Simulation summary

With r²SCAN, we obtain for SrMgZn11 (space group C2/m) a formation energy relative to the convex hull of 99 meV atom⁻¹, an atomization energy per atom of 1.63 eV/atom, an electronic density of states at the Fermi level N(EF) of 0.26 per eV per atom, a bare Sommerfeld coefficient of 7.9 mJ/(mol K²) and a ρ_calc of 6.44 g/cm³. With r²SCAN, we obtain for SrCoGa (space group C2/m) a formation energy relative to the convex hull of 157 meV atom⁻¹, an atomization energy per atom of 3.30 eV/atom, an electronic density of states at the Fermi level N(EF) of 0.42 per eV per atom, a bare Sommerfeld coefficient of 2.94 mJ/(mol K²) and a ρ_calc of 5.09 g/cm³. Calculations on a sheet of V2CAs2 (space group R-3m) (1 layer) with PBEsol+DMFT yield a linear specific heat coefficient γ of 9.615 mJ/(mol K²). Calculations on K2TcF6 (space group P-3m1) with r²SCAN yield a constant-volume heat capacity at 50 K of 59.4 J/(mol K), a constant-volume heat capacity at 100 K of 117.0 J/(mol K), a constant-volume heat capacity at 200 K of 170.1 J/(mol K), a constant-volume heat capacity at 298 K of 193.5 J/(mol K), a constant-volume heat capacity at 600 K of 215.1 J/(mol K) and a constant-volume heat capacity at 1000 K of 221.4 J/(mol K).